FeVMoO7 (No. 9) by PBE -> volume of the unit cell (Z = 4) 1162 Å³, volume per atom 29.04 Å³
RbUF6 (No. 148) by HSE06 -> volume of the unit cell (hexagonal axes) 448.7 Å³, number of formula units Z 3
MgCuH3F (No. 38) by PET-MAD-S 1.6 (machine-learned potential) -> volume of the unit cell (Z = 2) 114.2 Å³, volume per atom 9.521 Å³
Sr2NCl (No. 166) by PBEsol -> volume of the unit cell (hexagonal axes) 269.5 Å³, number of atoms in the cell 12, volume per atom 22.45 Å³
Al3InO6 (No. 146) by LDA -> volume of the unit cell (hexagonal axes) 277.7 Å³, number of formula units Z 3
Cs4GaNbCl12 (No. 166) by PBEsol -> volume of the unit cell (hexagonal axes) 1636 Å³, number of formula units Z 3, volume per atom 30.30 Å³
Sb6TeO12 (R-3) by HSE06+D3 -> volume of the unit cell (hexagonal axes) 950.0 Å³, number of atoms in the cell 57
ordered In0.5Al0.5Sb (No. 25) by RPBE -> volume of the unit cell 108.7 Å³, number of atoms in the cell 4
Pb3Se2S (No. 63) by r2SCAN0 -> volume of the unit cell 687.6 Å³, number of formula units Z 4
GaAl2PAs2 (P3m1) by PET-MAD-S 1.6 (machine-learned potential) -> volume of the unit cell (Z = 1) 132.2 Å³
Hf2SnPtS8 (No. 156) by rVV10 -> volume of the unit cell 264.8 Å³, number of formula units Z 1
NiAg2Cu2Al5 (Cm) by PET-OMat-S (machine-learned potential) -> volume of the unit cell 304.8 Å³, number of atoms in the cell 20
TiNbO4 (No. 119) by LDA (remark: doubtful) -> volume of the unit cell (Z = 2) 141.1 Å³
Rb2SnI6 (No. 14) by PBEsol+D3(BJ) (remark: doubtful: it relaxed to a cell whose proportions differ from the given one's by over 8%) -> volume of the unit cell 683.7 Å³, number of formula units Z 2, volume per atom 37.98 Å³
SrHfO3 (No. 74) by PET-MAD-S 1.6 (machine-learned potential) -> volume of the unit cell 273.3 Å³, number of atoms in the cell 20
SrCa3Cu4 (P3m1) by PBEsol -> volume of the unit cell 213.2 Å³, number of formula units Z 1, volume per atom 26.65 Å³
CSi5 (I-4m2) by PBEsol -> volume of the unit cell 196.0 Å³, number of atoms in the cell 12
ScMn2SbO6 (No. 225) by MACE-MPA-0 (machine-learned potential) (remark: not the ground state) -> volume of the unit cell (Z = 4) 518.8 Å³
Sr2Hg4CdIn (R-3m) by PBEsol -> volume of the unit cell (hexagonal axes, Z = 3) 608.0 Å³
Sc2Sb (No. 129) by PBE -> volume of the unit cell 140.2 Å³, number of formula units Z 2
η2-AlCu by PBEsol -> volume of the unit cell 274.3 Å³, number of formula units Z 10
Pt2ZnAl (No. 225) by r2SCAN -> volume of the unit cell (Z = 4) 228.2 Å³
Pd4Cu2Au3 (No. 12) by r2SCAN -> volume of the unit cell 271.3 Å³, number of formula units Z 2
YInS3 (No. 62) by r2SCAN -> volume of the unit cell (20 atoms) 442.6 Å³
In2Ga3P5 (No. 160) by SevenNet-l3i5 (machine-learned potential) -> volume of the unit cell (hexagonal axes) 691.4 Å³, number of formula units Z 3
ZnAl (No. 187) by PBEsol -> volume of the unit cell (6 atoms) 92.22 Å³
Cd2MgZn7Te10 (No. 6) by SevenNet-l3i5 (machine-learned potential) -> volume of the unit cell 627.4 Å³, number of formula units Z 1
LiCrGe2O6 (R3) by r2SCAN -> volume of the unit cell (hexagonal axes, Z = 3) 276.0 Å³, volume per atom 9.200 Å³
Li3AlN2 (No. 141) by PBEsol -> volume of the unit cell (48 atoms) 492.7 Å³
GaAlN2 (P3m1) by PBEsol -> volume of the unit cell 43.72 Å³, number of atoms in the cell 4, volume per atom 10.93 Å³
BaMg2AgGa (No. 107) by r2SCAN+D3(BJ)-ATM -> volume of the unit cell (Z = 2) 258.0 Å³
Sr4Bi2Te (I-42d) by r2SCANh -> volume of the unit cell 1034 Å³, number of formula units Z 4, volume per atom 36.92 Å³